First-principles data

Q: What does r2SCAN+rVV10 give for K2ZrF6 (P-62m)?
A: The K quadrupolar asymmetry parameter η_Q is 0.00 and the ³⁹K QCC is 4.53 MHz.